Computed values

DFT (PBEsol) gives magnesium boron nitride (space group P4/mmm, #123) ([001] axis strained uniaxially by -1.2%) a lowest zone-center optical phonon frequency (negative if imaginary) of 144.9 cm⁻¹.
DFT (r2SCAN) gives Ti<sub>3</sub>Ge (titanium germanide) (space group Pm-3m, #221) a Drude plasma frequency of 3.52 eV, a Fermi velocity v<sub>F</sub> (rms) of 3.14 ×10⁵ m/s and a bulk resistivity × electron mean free path of 12.9 ×10⁻¹⁶ Ω m².
hybrid DFT (HSE06) gives AlGaSSe2 (space group Imm2) (1 + 1 superlattice) a calculated energy gap of 2.9 eV.
HSEsol predicts that BeLi<sub>2</sub>Cl<sub>4</sub> (beryllium lithium chloride) (space group I-42m, #121) (remark: doubtful) has a directionally averaged hole effective mass (harmonic mean) of 2.805 mₑ.
DFT (r2SCAN) predicts that BaRhIrSi2 (space group I-4m2) has a D(E) averaged from about 0.2 eV below to about 0.2 eV above E<sub>F</sub> of 0.224 states/eV per atom, a direction-averaged Drude plasma frequency of 3.247 eV, an unscreened plasma energy in the basal plane of 2.796 eV, a direction-averaged ρλ of 30.51 10⁻¹⁶ Ω m² and an in-plane ρλ product of 36.26 10⁻¹⁶ Ω m².
DFT (r2SCAN) gives CaAg<sub>2</sub>HfF<sub>8</sub> (calcium silver hafnium fluoride) (space group Pmmm, #47) an average electron effective mass of 0.60 mₑ.
r²SCAN+rVV10 predicts that LiGeCl<sub>3</sub> (space group R3m, #160) has a valence-band hole effective mass within the ab plane of 3.6 mₑ and a hole effective mass along [001] of 7.8 mₑ.
DFT (r2SCAN) gives intermetallic CoPt<sub>4</sub> (space group I4/mmm, #139) a D(E<sub>F</sub>) of 1.04 per eV per atom.